[r2SCAN with HSE06 band edges] Mg5(BO3)3F [Pnma, orthorhombic], S_F, in the growth environment that most promotes this defect (remark: further charges may be stable): formation energy at the VBM for charge state +3 = -1.22 eV, formation energy at the VBM for charge state +1 = 1.58 eV, formation energy at the VBM for charge state 0 = 3.86 eV, formation energy at the VBM for charge state -1 = 6.76 eV
[r2SCAN+rVV10 with HSE06 band edges] Rh(111)/CaMoO4(001): electron injection barrier = 1.04 eV
[r2SCAN] Pb4SSe3 [P4/mmm, tetragonal]: average volume per atom = 28.8 Å³/atom
[r2SCAN+rVV10 with HSE06 band edges] TiN(100) (Fm-3m)/CaPdF6(01-12) (R-3) stack (remark: this method failed a lab check: a barrier's change between two metals on one substrate): electron injection barrier = 0.660 eV, hole injection barrier = 3.77 eV
[r2SCAN] Y2AuSn2 [C2/m, monoclinic]: net spin moment μS from a spin-orbit calculation = 0.33 μB per formula unit
[r2SCAN+rVV10] RaPb2O2Te [P21/m]: Pb 6s electron count per atom (filled states) = 1.8, centroid of the occupied Pb 6s PDOS (E_VBM = 0) = -6.75 eV, Pb 6p electron count per atom (filled states) = 1.5, centroid of the occupied Pb 6p PDOS (E_VBM = 0) = -2.74 eV, O 2p electron count per atom (filled states) = 5.1, centroid of the occupied O 2p PDOS (E_VBM = 0) = -2.54 eV
[r2SCAN] Rh3PuO6 [Cmmm, orthorhombic]: Rh–O nearest-neighbor distance = 1.98 Å, Pu–O nearest-neighbor distance = 2.28 Å
[MGGAC] Al3GaNPAs2 [Cm, monoclinic] (remark: doubtful): directional harmonic mean hole mass ⟨1/mh*⟩⁻¹ = 0.399 m_0
[r2SCAN+rVV10] Tl3BiNp2S6 [C2/m, monoclinic]: total magnetic moment per atom = 0.00 μB/atom
[r2SCAN+rVV10 with HSE06 band edges] LiPd(10-10) (P-6m2)/Ba2ZnAs2(010) (Ibam) stack, coincidence cell 3 (remark: this method failed a lab check: a barrier's change between two metals on one substrate): electron injection barrier = 0.376 eV, hole injection barrier = 0.740 eV
[r2SCAN+rVV10] I-42d CuGaSe2(101) on R-3m SrCN2(01-12), fit 3: interfacial work of separation = 0.578 J/m², shortest nearest-neighbour distance across the interface = 1.99 Å, potential step due to the interface dipole = 1.05 eV
[r2SCAN+rVV10] Rb2Na2GeS4 [C2/c, monoclinic]: calculated electronic band gap = 2.86 eV
[r2SCAN] Sc6Ni5Cu [Cmmm, orthorhombic]: wavelength of the dip in reflectivity = 540 nm, reflectivity at the bottom of the spectral dip = 33 %
[HSE06] Cr2Co [Fd-3m]: lowest zone-centre optic mode frequency (negative when imaginary) = -286.1 cm⁻¹
[r2SCAN] HfSiAs [P4/nmm, tetragonal]: B0 = 131 GPa
[r2SCAN] Sc2Co5GeB2 [P4/mbm, tetragonal]: DOS at the Fermi level = 0.26 per eV per atom